Calculated properties

## V2Ni9As (P4/mmm)
r2SCAN results
Curie Weiss temperature: 135 K

## Pd₃CuO₈ (C2/m, #12)
r2SCAN+rVV10 results
Curie Weiss temperature: -78 K

## Co₃Cs₂F₈ (C2/m, #12)
r2SCAN+U results
Curie Weiss temperature: 3.6 K

## KSrMnO4 (P212121)
r2SCAN+U results
Curie Weiss temperature: 3.8 K

## GdLaCs₂O₄ (P3̄m1, #164)
r2SCAN results
Curie Weiss temperature: -20 K

## MnTl₂NaBr₅ (Cmc2₁, #36)
r2SCAN+U+rVV10 results
Curie Weiss temperature: 2.6 K

## Mo₂VInO₈ (P3̄m1, #164)
r2SCAN+U results
Curie Weiss temperature: -9.9 K

## BaWF5 (C2/c)
r2SCAN+U results
Curie Weiss temperature: -18 K

## SrFe₃O₁₃P₃ (P2₁/m, #11)
r2SCAN+U results
Curie Weiss temperature: -345 K

## IrCuCa₂O₆ (P1̄, #2)
r2SCAN results
Curie Weiss temperature: -115 K
fastest magnon speed: 13 km/s

## Cu3ZnFe4O12 (Im-3)
r2SCAN results
Curie Weiss temperature: -244 K

## AgSO4 (P-1)
r2SCAN results
Curie Weiss temperature: -226 K

## GaIrTi₆ (Pm3̄, #200)
r2SCAN results
Curie Weiss temperature: 211 K

## VRb₄Br₆ (R3̄c, #167)
r2SCAN+U+rVV10 results
Curie Weiss temperature: 0.14 K

## MnYBaTe₄ (P2₁/m, #11)
r2SCAN results
Curie Weiss temperature: -226 K

## V₂CaO₅ (Pmmn, #59)
r2SCAN+U results
Curie Weiss temperature: -36 K

## beta-LiVO₅P
r2SCAN+U results
Curie Weiss temperature: -7.1 K

## Sr2FeWO6 (P-1)
r2SCAN+U results
Curie Weiss temperature: -12 K